First-principles data

| Formula | Space group | Theory | Remark | Total magnetic moment per formula unit [μB] |
|---|---|---|---|---|
| NdAuIn3 | I4mm | HSE | another spin order may be lower | 3.10 |
| Chevrel-phase Mo3Te4 | - | r²SCAN | - | 0.00 |
| Mn5Pd6Cu | Immm | r²SCAN | - | 0.00 |
| Ba2ZnCoO4 | P3121 | r2SCAN+U | - | 0.00 |
| manganese orthostannate | Imma | r2SCAN+U | - | 0.00 |
| pyroxene NaMnGe2O6 | - | r2SCAN+U | - | 4.0 |
| β-triniobium octabromide | - | vdW-DF-cx | - | 0.00 |
| Fe3Al4 | I4/mmm | r²SCAN | the magnetic order is undecided | 4.18 |
| IrNi4Ag | P3m1 | GGA-PBEsol | another spin order may be lower | 2.88 |
| MgTi2N | P-3m1 | r²SCAN | - | 0.00 |
| In2HfI6 | P-31m | DFT-LDA | - | 0.00 |
| Bi5Mn3Fe3O18 | P1 | r2SCAN+U | - | 0.00 |